First-principles data

Task: estimate the r²SCAN+U result for rhombohedral Li2SrVCl6 (space group R3, #146).
Answer: cell volume (hexagonal axes, Z = 3) 682.5 Å³

Q: What does vdW-DF give for monoclinic ordered In0.4Ga0.6As (space group C2, #5)?
A: The cell volume (20 atoms) is 558.1 Å³.

Q: What does DFT-LDA give for trigonal ordered Mg0.5Zn0.5O (space group P3m1, #156)?
A: The cell volume (4 atoms) is 46.53 Å³.

Task: estimate the r²SCAN+D3 result for monoclinic BiAl(BO3)2 (space group C2, #5).
Answer: cell volume 251.0 Å³, number of formula units Z 2 and volume per atom 12.55 Å³

Q: What does LAK give for orthorhombic CsGeB3O7 (space group Pna2_1, #33)?
A: The cell volume (Z = 4) is 664.3 Å³.

Task: estimate the DFT (PBE) result for orthorhombic In2GaP2As (space group Imm2, #44).
Answer: cell volume (12 atoms) 306.0 Å³

Task: estimate the DFT (PBE) result for monoclinic BiSbTe3 (space group Cc, #9).
Answer: cell volume 714.5 Å³ and number of atoms in the cell 20

Task: estimate the DFT (r2SCAN) result for tetragonal KMnCuAs2 (space group I-4m2, #119).
Answer: cell volume 220.3 Å³ and number of atoms in the cell 10

Task: estimate the DFT (r2SCAN) result for rhombohedral CsBiF4 (space group R-3m, #166).
Answer: cell volume (hexagonal axes, 18 atoms) 356.5 Å³

Q: What does CHGNet 0.3.0 (machine-learned potential) give for tetragonal La3Pd2O7 (space group I4/mmm, #139)?
A: The cell volume is 339.5 Å³ and the number of formula units Z is 2.

Q: What does PET-OMat-S+D3(BJ) (machine-learned potential) give for orthorhombic chlorosilane (space group Cmc2_1, #36)?
A: The cell volume (20 atoms) is 315.0 Å³ and the volume per atom is 15.75 Å³.

Task: estimate the DFT (r2SCAN) result for tetragonal Rb2MnVO4 (space group I-4, #82).
Answer: cell volume (Z = 2) 272.8 Å³

Q: What does DFT (PBEsol) give for cubic tungsten (space group Im-3m, #229)?
A: The cell volume (2 atoms) is 31.42 Å³.

Task: estimate the SevenNet-l3i5 (machine-learned potential) result for MnFeAs (space group P4/nmm).
Answer: cell volume (Z = 2) 79.40 Å³

Task: estimate the r²SCAN+rVV10 result for TlInS2-II (space group R-3m).
Answer: cell volume (hexagonal axes) 285.6 Å³ and number of formula units Z 3

Q: What does PET-OMAD-S (machine-learned potential) give for tetragonal ordered Ba0.75Sr0.25Ag2As2 (space group I4/mmm, #139)?
A: The cell volume is 896.4 Å³, the number of atoms in the cell is 40 and the volume per atom is 22.41 Å³.

Task: estimate the MACE-MPA-0+D3(BJ) (machine-learned potential) result for monoclinic K3LaBr6 (space group C2/m, #12).
Answer: cell volume 777.0 Å³ and number of formula units Z 2

Q: What does MACE-MPA-0 (machine-learned potential) give for monoclinic SnSeO5 (space group C2/c, #15)?
A: The cell volume is 426.5 Å³ and the number of formula units Z is 4.

Q: What does DFT (r2SCAN) give for monoclinic Ba4AlNbO8 (space group P2_1/c, #14)?
A: The cell volume is 925.7 Å³ and the number of formula units Z is 4.

Q: What does DFT (r2SCAN) give for orthorhombic gadolinium manganite (space group Pnma, #62)?
A: The cell volume (20 atoms) is 231.6 Å³ and the volume per atom is 11.58 Å³.

Task: estimate the DFT (PBE) result for cubic Ni2AgSn (space group Fm-3m, #225).
Answer: cell volume 236.2 Å³, number of formula units Z 4 and volume per atom 14.76 Å³

Task: estimate the DFT (r2SCAN) result for CdTiO3 (space group Pnma).
Answer: cell volume (Z = 4) 219.6 Å³

Task: estimate the DFT (r2SCAN) result for tetragonal ScCu4P2 (space group P4_2/mnm, #136).
Answer: cell volume 185.5 Å³ and number of atoms in the cell 14

Q: What does r²SCAN+rVV10 give for cubic TlPb3Cl9 (space group Pm-3m, #221)?
A: The cell volume is 330.8 Å³ and the number of formula units Z is 1.

Task: estimate the DFT (r2SCAN) result for rhombohedral RbBiTe2 (space group R-3m, #166).
Answer: cell volume (hexagonal axes, 12 atoms) 470.3 Å³

Task: estimate the DFT (r2SCAN) result for monoclinic Zn2WO5 (space group C2/c, #15).
Answer: cell volume (32 atoms) 419.5 Å³

Task: estimate the DFT (r2SCAN) result for orthorhombic Sr6Ga3O (space group Cmc2_1, #36).
Answer: cell volume 1397 Å³, number of formula units Z 4 and volume per atom 34.93 Å³

Q: What does DFT (r2SCAN) give for monoclinic Ca2ZnSnF8 (space group P2/m, #10)?
A: The cell volume is 161.8 Å³, the number of formula units Z is 1 and the volume per atom is 13.48 Å³.

Q: What does SCAN give for hexagonal-diamond Ge (space group P63/mmc)?
A: The cell volume is 91.70 Å³ and the number of atoms in the cell is 4.

Q: What does r²SCAN+rVV10 give for monoclinic K3Sr16Sm5Sb2S22 (space group Cm, #8)?
A: The cell volume (96 atoms) is 2642 Å³ and the volume per atom is 27.52 Å³.

Task: estimate the DFT (PBEsol) result for tetragonal AgBi (space group P4/mmm, #123).
Answer: cell volume 46.71 Å³, number of atoms in the cell 2 and volume per atom 23.35 Å³

Q: What does r²SCAN+rVV10 give for monoclinic AgZnCl3 (space group C2/c, #15)?
A: The cell volume is 934.0 Å³ and the number of atoms in the cell is 40.